Calculated properties

[MS0] Rb4K2OTe2 [I4/mmm]: CBM effective mass = 0.35 m_e
[r2SCAN meta-GGA] Ba2CaOs3O12 [C2]: conduction-band effective mass at 27° from [101] = 4.3 m_e, conduction-band effective mass at 8° from [10−1] = 13 m_e, b-axis electron effective mass = 21 m_e
[GGA-PBEsol] Nb5B6 [Cmmm], under uniaxial strain of +1.5% in the [010] direction: V/N = 10.7 Å³ per atom
[r²SCAN+U+rVV10] Mn(PF6)2 [P-1]: CBM effective mass = 24.00 m_e
[r2SCAN meta-GGA] scandium polonide (ScPo) [R-3m]: bulk modulus B = 56 GPa
[HSE03+SOC] NbNi2Te2Se [P2_1/m]: density of states within about 0.4 eV of the Fermi energy = 0.346 states/eV per atom
[r²SCAN+rVV10 shifted to the HSE06 gap] OsOCl3 [P4_2/mnm]: computed onset energy in excess of the band gap Eg = 0.02 eV, threshold energy for direct absorption of 10 per micrometer = 1.50 eV, ideal solar cell efficiency η (thickness L = 0.5 μm, direct absorption) = 32.7 %
[HSE06 hybrid DFT] Ge2Al2S5 [P-3m1] (remark: doubtful: it includes the strain energy of another functional's geometry): ΔHf = -0.62 eV per atom
[DFT-LDA] Ta3NbN4O4 [Cm]: directionally averaged hole effective mass (harmonic mean) = 1.020 m_e, mixing energy relative to TaNO and NbNO in the C2/m structure = 4.201 meV atom⁻¹
[MS0] MoNi3 [Pmmn]: computed band gap = 0.00 eV
[r²SCAN+U+rVV10] CsKCo2Br8 [P-1]: Curie-Weiss temperature θCW = -41 K
[r²SCAN+rVV10+SOC] YAlPAs [P3m1]: computed band gap = 1.48 eV
[r2SCAN meta-GGA] CuNiAlB2 [Cmmm], (1,1) superlattice: density of states within about 0.4 eV of the Fermi energy = 0.260 states/eV per atom
[r2SCAN meta-GGA] Ti4AuSnC2 [P-6m2]: principal EFG component Vzz at the Sn site = -32.2 ×10²¹ V/m², asymmetry parameter of the electric field gradient at Sn = 0.00, asymmetry parameter of the electric field gradient at C = 0.00
[r²SCAN + SOC] TlPaI6 [C2/m]: SOC-induced valence-band spin splitting = 0.00 meV, linear-in-k valence-band spin-splitting parameter = 0.00 eV Å, spin splitting of the conduction band = 0.00 meV, linear spin-splitting coefficient of the conduction band = 0.00 eV Å
[r²SCAN+rVV10] Li2BaTcCl8 [P-1]: E_above_hull = 72 meV atom⁻¹, atomization energy per atom = 3.74 eV per atom, ρ_calc = 2.97 g/cc
[r2SCAN meta-GGA] ScMg1−xAlx (x = 0.267) [Pm-3m], randomly mixed alloy: mean absolute spin magnetic moment within Sc atomic spheres = 0.12 μ_B
[r²SCAN, quasi-harmonic to first order] Hf2Ni21B6 [Fm-3m]: mean linear thermal expansion coefficient at room temperature from r2SCAN = 9.32 ppm/K, average linear thermal expansion coefficient from 300 to 1000 K calculated with r2SCAN = 10.5 ppm/K, thermodynamic Gruneisen parameter γth at room temperature from the r2SCAN meta-GGA = 1.84, αV BT (300 K, r²SCAN) = 6.68 MPa/K
[r2SCAN meta-GGA] Co2NiCu [R-3m]: small-sphere absorption in water over the 400–700 nm range = 15 μm²/μm³, small-sphere absorption in water over the 700–1350 nm range = 4.1 μm²/μm³
[HSE06 hybrid DFT] SrIrCuZn [R3m]: density of states within about 0.2 eV of the Fermi energy = 0.347 states/eV per atom, Fermi velocity averaged over the Fermi surface = 6.097 10⁵ m/s
[r2SCAN meta-GGA] (10-11)-oriented DyMo6S8 surface [R-3], top layer a half layer of Dy, then S: outward displacement of the outermost Dy atoms relative to the slab centre = -1.74 Å
[r²SCAN+rVV10] SrHf4Se8 [R-3m]: Hf–Se nearest-neighbor distance = 2.65 Å, Sr–Se nearest-neighbor distance = 3.01 Å
[r²SCAN+rVV10] RbScAu2Sb2 [P-3m1]: interband contribution to ε2 at 0.5 eV = 16, interband contribution to ε2 at 0.75 eV = 4.4, interband contribution to ε2 at 1 eV = 5.0, interband contribution to ε2 at 1.25 eV = 9.0, interband contribution to ε2 at 1.5 eV = 10, interband contribution to ε2 at 2 eV = 20
[r2SCAN meta-GGA] Sc3Rh [Pnma]: unscreened Drude plasma energy = 1.83 eV, lowest principal unscreened plasma frequency = 1.71 eV, energy of the lowest plasmon mode = 11.77 eV, Q_LSP (−ε′/ε″) at 633 nm = 0.07, absorptance averaged over the solar spectrum in the opaque limit = 47 %, visible light transmittance of a 10 nm film = 29 %
[r²SCAN+rVV10] CsGaS2-mC16 [C2/c]: ΔHf = -1.26 eV per atom
[GGA-PBEsol] SrCu2 [P6/mmm], at the lattice parameters of SrZn2: frequency of the lowest Γ-point optical mode (negative values denote imaginary frequencies) = 101.7 cm⁻¹, ab-plane electron-phonon resistivity at room temperature = 7.990 μΩ-cm, phonon resistivity ρph parallel to c at room temperature = 13.94 μΩ-cm, electron-phonon interaction constant lambda = 0.219, mean free path le of conduction electrons at room temperature = 17.61 nm
[SCAN+rVV10] ZrTaSTe3 [P3m1], (0001) biaxial strain, ε = -3%: density of states within about 0.2 eV of the Fermi energy = 0.615 states/eV per atom, average in-plane normal stress (+ tensile, − compressive) = -2.800 GPa
[r2SCAN meta-GGA] CoAlSi [F-43m]: ΔHf = -0.33 eV per atom
[AM05] MgZn2O3 [I-4m2]: ΔHf = -1.76 eV per atom
[SevenNet-l3i5 (machine-learned potential)] wurtzite boron phosphide, Sb incorporated on the P sublattice, 1-in-36 replacement: ΔE_sub = 2.31 eV
[HSE06 hybrid DFT] AlMoO(PO4)2 [P4/ncc]: optical dielectric constant = 2.81, index of refraction = 1.68, birefringence = 0.055, R (below Eg) = 0.064, electronic part of the polarisability (αel) = 15.2 Å³ per formula unit
[r2SCAN meta-GGA] Zr2C [R-3m]: bulk modulus B = 123 GPa